Task: estimate the DFT (r2SCAN) result for Tm$_6$PuO$_{12}$ [R$\bar{3}$].
Answer: size of the spin moment μ$_S$ per plutonium atom with spin-orbit interaction, neglecting 4f moments 1.88 μ_B and net spin magnetic moment with spin-orbit coupling, excluding 4f moments 1.87 μB per formula unit